Simulation summary

At the r²SCAN level, Mg2ZnWN4 (I-42m) shows a maximum TSM electromechanical coupling k² of 1.9 %, a maximum effective transverse piezoelectric stress constant of a clamped thin film of 0.40 C/m2 and a maximum harvesting FOM (e31,f)²/(ε_0ε_r) of 1.6 GPa.
According to r²SCAN, Ag2HfF6 (P-62m) has a maximum TSM electromechanical coupling k² of 8.3 %, a maximum effective transverse piezoelectric stress constant of a clamped thin film of 0.53 C/m2 and a maximum harvesting FOM (e31,f)²/(ε_0ε_r) of 4.3 GPa.
According to r²SCAN, Zn2SnO4 (P4122) has a maximum TSM electromechanical coupling k² of 0.0 %, a maximum effective transverse piezoelectric stress constant of a clamped thin film of 0.06 C/m2 and a maximum harvesting FOM (e31,f)²/(ε_0ε_r) of 0 GPa.
According to r2SCAN+U+rVV10 and HSE06, VRe2O9 (Cmc21) has a maximum TSM electromechanical coupling k² of 2.1 %, a maximum effective transverse piezoelectric stress constant of a clamped thin film of 0.25 C/m2 and a maximum harvesting FOM (e31,f)²/(ε_0ε_r) of 1.3 GPa.
At the r2SCAN+rVV10 and r2SCAN level, SnI2O6F2 (P21) shows a maximum TSM electromechanical coupling k² of 0.8 %, a maximum effective transverse piezoelectric stress constant of a clamped thin film of 0.17 C/m2 and a maximum harvesting FOM (e31,f)²/(ε_0ε_r) of 0.29 GPa.
At the r2SCAN and PBEsol+U level, CrAsTe (P213) shows a maximum TSM electromechanical coupling k² of 0.0 %, a maximum effective transverse piezoelectric stress constant of a clamped thin film of 0.06 C/m2 and a maximum harvesting FOM (e31,f)²/(ε_0ε_r) of 0.02 GPa.
According to r2SCAN+U and HSE06, MgFeTeO6 (P312) has a maximum TSM electromechanical coupling k² of 2.2 %, a maximum effective transverse piezoelectric stress constant of a clamped thin film of 0.68 C/m2 and a maximum harvesting FOM (e31,f)²/(ε_0ε_r) of 3.5 GPa.
At the r²SCAN level, Li(H2SeO3)(HSeO3) (Pc) shows a maximum TSM electromechanical coupling k² of 2.2 %, a maximum effective transverse piezoelectric stress constant of a clamped thin film of 0.28 C/m2 and a maximum harvesting FOM (e31,f)²/(ε_0ε_r) of 1.2 GPa.
According to r2SCAN+rVV10 and r2SCAN, La5GaTe8 (I-4) has a maximum TSM electromechanical coupling k² of 5.4 %, a maximum effective transverse piezoelectric stress constant of a clamped thin film of 0.75 C/m2 and a maximum harvesting FOM (e31,f)²/(ε_0ε_r) of 2.0 GPa.
According to r²SCAN, ordered Cd0.2Zn0.8Se (I-4m2) has a maximum TSM electromechanical coupling k² of 0.2 %, a maximum effective transverse piezoelectric stress constant of a clamped thin film of 0.07 C/m2 and a maximum harvesting FOM (e31,f)²/(ε_0ε_r) of 0.1 GPa.
At the r²SCAN level, AgB3O5 (Pna21) shows a maximum TSM electromechanical coupling k² of 2.3 %, a maximum effective transverse piezoelectric stress constant of a clamped thin film of 0.65 C/m2 and a maximum harvesting FOM (e31,f)²/(ε_0ε_r) of 6.0 GPa.
According to r2SCAN+rVV10 and r2SCAN, AlSe (P63mc) has a maximum TSM electromechanical coupling k² of 0.0 %, a maximum effective transverse piezoelectric stress constant of a clamped thin film of 0.01 C/m2 and a maximum harvesting FOM (e31,f)²/(ε_0ε_r) of 0 GPa.